First-principles data

Calculations on Co7Ni3 [No. 38] with DFT-r2SCAN yield a cell volume (20 atoms) of 213.8 Å³. With PET-OMat-S (machine-learned potential), we obtain for HfRuVN3 [No. 107] a cell volume of 124.9 Å³ and a number of formula units Z of 2.